First-principles data

With r2SCAN+SOC, we obtain for Rh₂ThB₂C in I4/mmm (remark: The undoped crystal's own electrons and holes change the coefficient by 10 μV/K or more up to 10²¹ per cm³ at 300 K, up to 10²¹ at 600 K and up to 10²¹ at 900 K, and the second set's often at heavier doping and lower temperature too. Those values, of which some even have their sign reversed, hang on the overlap, and on giving electrons and holes the same relaxation time. r2SCAN can close a real gap) a Seebeck coefficient at zero doping and T = 300 K of 1 μV/K, a Seebeck coefficient at zero doping and T = 600 K of -1 μV/K and a Seebeck coefficient at zero doping and T = 900 K of -3 μV/K.

Calculations on MgV₂P₂O₁₀H₂ in P1̄ with r2SCAN+U yield an energy above the convex hull of 0.0 meV/atom and a ρ_calc of 3.28 g/cm³.

Calculations on V₂Tl₅Cl₁₂ in P1̄ with r2SCAN+U+rVV10 yield an average spin moment per V atom including induced moments of 1.5 μ_B.

Calculations on n-type carriers in TiPb₃O₆ in Cmc2₁ with HSE06+SOC yield a Seebeck coefficient S at T = 600 K and doping concentration 1e+18 cm⁻³ of -541 μV/K, a Seebeck coefficient S at T = 600 K and doping concentration 1e+19 cm⁻³ of -345 μV/K, a Seebeck coefficient S at T = 600 K and doping concentration 1e+20 cm⁻³ of -167 μV/K and a Seebeck coefficient S at T = 600 K and doping concentration 1e+21 cm⁻³ of -48 μV/K.

Calculations on HfAg₄F₁₀ in I4/m with r2SCAN meta-GGA (remark: has imaginary modes) yield a most negative phonon frequency of -128 1/cm.

Calculations on the Pm3̄m PdCu₃(100)/Pnnm iron diphosphide (101) interface with r2SCAN+rVV10 yield a shortest interatomic distance across the interface of 2.25 Å and an interfacial dipole shift of -0.25 eV.

Calculations on Be₃MgRbF₉ in P6̄c2 with r2SCAN meta-GGA yield a formation energy of -3.56 eV per atom.

Calculations on LaY3B24 in Pmmm with r2SCAN meta-GGA yield a partial DOS of La 5d states at E_F per eV and La atom of 0.24, a partial DOS of La 4f states at E_F per eV and La atom of 0.18, a partial DOS of Y 4d states at E_F per eV and Y atom of 0.42 and a partial DOS of B 2p states at E_F per eV and B atom of 0.062.

Calculations on a S-for-F substitution in SnZrF₆ in P2/c (on the 4g position, fractional coordinates 0.24, 0.31, 0.42) with r2SCAN+rVV10 with HSE06 band edges (remark: further charges may be stable) yield a number of unpaired electrons in the +3 charge state of 0.00, a number of unpaired electrons in the +1 charge state of 0.00, a number of unpaired electrons in the 0 charge state of 1 and a number of unpaired electrons in the -1 charge state of 0.00.

Calculations on MnSr₂SbO₆ in I4/m with r2SCAN+U yield a mean atomic volume of 12.5 Å³/atom.

With r2SCAN meta-GGA, we obtain for Ga₈InZn₂ in Cm an EFG tensor eigenvalue V_zz for Zn of 2.25 ×10²¹ V/m², a Zn-site field-gradient asymmetry parameter of 0.65, an absolute value of eQV_zz/h at the zinc nucleus of 6.64 MHz, a position of the highest-frequency peak in the zinc NQR spectrum of 1.86 MHz, an EFG tensor eigenvalue V_zz for In of -9.07 ×10²¹ V/m² and an In-site field-gradient asymmetry parameter of 0.42.

Calculations on Rh₆Ca₂SrP₆ in Immm with r2SCAN meta-GGA yield a resistivity–mean free path product along the worst axis of 27.4 ×10⁻¹⁶ Ω m².

With r2SCAN shifted to the HSE06 gap, we obtain for CsCrOsO6 in P312 a refractive index for 589 nm light polarised normal to the c axis of 2.26 and a refractive index for 589 nm light polarised parallel to the c-axis of 2.20.

Calculations on AlNiRh₂ in P4/mmm with r2SCAN meta-GGA yield a mean Bader charge on rhodium atoms of -1.14 e, a mean Bader charge on nickel atoms of 0.22 e and a mean Bader charge on aluminum atoms of 2.07 e.

Calculations on ZnIn3AsTe4 in P1 with r2SCAN+rVV10 and r2SCAN (remark: signs depend on the cell's orientation) yield a piezoelectric matrix element e21 (stress-charge form) of -0.03 C/m2, a piezoelectric matrix element e22 (stress-charge form) of -0.03 C/m2, a piezoelectric matrix element e23 (stress-charge form) of -0.04 C/m2, a piezoelectric matrix element e24 (stress-charge form) of 0.00 C/m2, a piezoelectric matrix element e25 (stress-charge form) of 0.07 C/m2 and a piezoelectric matrix element e26 (stress-charge form) of -0.08 C/m2.

Calculations on GaNi₂Co in P4/mmm (uniaxial strain ∥ [001]: -1%) with r2SCAN meta-GGA yield a unit-cell edge length a of 3.624 Å, a lattice constant c of 3.444 Å, a ρ_calc of 9.034 g/cm³, a mean distance to the closest neighbouring atom of 2.500 Å, a shortest Ni–neighbor distance in the first coordination shell of 2.500 Å and a maximum first-shell Ni–neighbour separation r_max of 2.562 Å.

Calculations on n-type carriers in CdAg₂SiSe₃S in Cm with r2SCAN+SOC yield a maximum PF/τ at 300 K of 1.5 ×10¹⁰ W/(m K² s), a maximum PF/τ at 600 K of 4.2 ×10¹⁰ W/(m K² s) and a maximum PF/τ at 900 K of 7.6 ×10¹⁰ W/(m K² s).

Calculations on cubic Sc₂O₃ in Ia3̄ with PBE+D3 yield a second-order elastic constant C33 of 273 GPa, a second-order elastic constant C44 of 86.9 GPa and a second-order elastic constant C66 of 86.9 GPa.

With HSE06 hybrid DFT, we obtain for SiAsS in P-1 a high-frequency dielectric constant of 6.46, a refractive index n of 2.54, an optical birefringence of 0.580, an optical reflectivity at photon energies below E_g of 0.189 and an electronic dipole polarizability of 10.7 Å³ per formula unit.

With r2SCAN+rVV10 with HSE06 band edges, we obtain for a P4₁2₁2 silica(100)/Pmc2₁ ScAlN₂(110) [wurtzite (10-10)] junction an E_v(film) - E_v(substrate) of -2.31 eV and an E_c(film) - E_c(substrate) of 1.03 eV.

Calculations on Ti₂UNa₂Te₆ in C2/m with r2SCAN+rVV10 yield a formation energy of -0.98 eV per atom.

Calculations on hole transport in NiTa₂S₅ in Cmcm with r2SCAN+SOC (remark: The undoped crystal's own electrons and holes change the coefficient by 10 μV/K or more up to 10²⁰ per cm³ at 300 K, up to 10²⁰ at 600 K and up to 10²¹ at 900 K, and the second set's often at heavier doping and lower temperature too. Those values, of which some even have their sign reversed, hang on the gap, and on giving electrons and holes the same relaxation time. r2SCAN usually makes a gap too narrow. HSE06 gives these bands a gap of 0.46 eV) yield a Seebeck coefficient S at T = 900 K and doping concentration 1e+18 cm⁻³ of -30 μV/K, a Seebeck coefficient S at T = 900 K and doping concentration 1e+19 cm⁻³ of -29 μV/K, a Seebeck coefficient S at T = 900 K and doping concentration 1e+20 cm⁻³ of -15 μV/K and a Seebeck coefficient S at T = 900 K and doping concentration 1e+21 cm⁻³ of 32 μV/K.

Calculations on Ga₃TiSi₂ in Cmc2₁ with r2SCAN meta-GGA yield a ρ_calc of 5.30 g/cm³, an E_hull (compound itself excluded from the hull) of 73 meV/atom, a cohesive energy E_c of 3.96 eV per atom and a density of states at the Fermi energy of 0.31 per eV per atom.

Calculations on In₂AgMgSc₄ in R3̄m with r2SCAN meta-GGA yield an unscreened Drude plasma energy of 2.36 eV, an energy of the lowest plasmon mode of 12.30 eV, a Q_LSP (−ε′/ε″) at 633 nm of 0.10, an absorptance averaged over the solar spectrum in the opaque limit of 47 %, a luminous transmittance of a 10 nm thick film of 29 % and a hyperbolic spectral bandwidth Δ(ħω) of 0.00 eV.

Calculations on MoPd4 in R-3m (-1.5% biaxial strain in the (0001) plane) with r2SCAN meta-GGA yield a calculated band gap E_g of 0.00 eV.

With GGA-PBEsol, we obtain for SnBaAs in P2₁/m (remark: doubtful: it relaxed to a cell whose proportions differ from the given one's by over 8%) a lowest optical-branch frequency at the BZ center (negative for an imaginary mode) of 31.73 1/cm.

Calculations on NiNbAs in P6̄2m with MACE-MPA-0 (machine-learned potential) yield a lowest optical-branch frequency at the BZ center (negative for an imaginary mode) of 84.42 1/cm.

With HSE06+SOC, we obtain for Cu₂SiSe₃ in Cmc2₁ a conductivity-to-relaxation-time ratio (undoped, a direction, 900 K) of 0.00020 ×10¹⁸ per Ω m s, an intrinsic σ/τ along b at 900 K of 0.00023 ×10¹⁸ per Ω m s and an intrinsic σ/τ along c at 900 K of 0.00035 ×10¹⁸ per Ω m s.

With r2SCAN meta-GGA, we obtain for In₄Mg₂Ca₃ in C2/m an ε″ (interband, 0.5 eV) of 33, an ε″ (interband, 0.75 eV) of 28, an ε″ (interband, 1 eV) of 32, an ε″ (interband, 1.25 eV) of 35, an ε″ (interband, 1.5 eV) of 42 and an ε″ (interband, 2 eV) of 22.

Calculations on NiMnGe in P4/nmm with r2SCAN meta-GGA yield a magnetic moment of 1.06 μB per atom.

With r2SCAN+rVV10 shifted to the HSE06 gap, we obtain for CrCsP₂Se₃S₄ in C2 a refractive index for 589 nm light polarised parallel to the c-axis of 2.35, a refractive index at 589 nm for light polarized along b of 2.53 and a refractive index at 589 nm normal to the bc plane of 2.67.

With PET-OMat-S (machine-learned potential), we obtain for Ga₄HgAs₄S in R3m a second-order elastic constant C44 of 29.30 GPa, a Poisson's ratio (Voigt–Reuss–Hill average) of 0.257, an aggregate compressional wave velocity V_P of 4.253 km/s, a transverse acoustic velocity v_T in polycrystalline form of 2.433 km/s and a θ_D from elastic constants of 277.6 K.